Computed values

Task: estimate the MACE-MPA-0 (machine-learned potential) result for IrNi2Cu [Pmmm].
Answer: volume of the unit cell (Z = 1) 48.76 Å³

Task: estimate the PBEsol result for TaAu [P4/nmm].
Answer: volume of the conventional unit cell 68.87 Å³ and number of atoms in the cell 4

Q: What does PBEsol give for FrZnI<sub>3</sub> [Cmc2<sub>1</sub>]?
A: The unit-cell volume (Z = 4) is 850.9 Å³.

Task: estimate the PBEsol result for CuZn2Al [Pmmn].
Answer: unit cell volume (Z = 2) 109.4 Å³ and volume per atom 13.68 Å³